Simulation summary

1. Sb$_4$Se$_3$S$_3$ in P2$_1$/m, no. 11, neutral S-site vacancy, site 2e at 0.38 0.25 0.05, S-rich: r2SCAN+rVV10 formation energy before relaxation 1.94 eV, net moment change 0.0 μB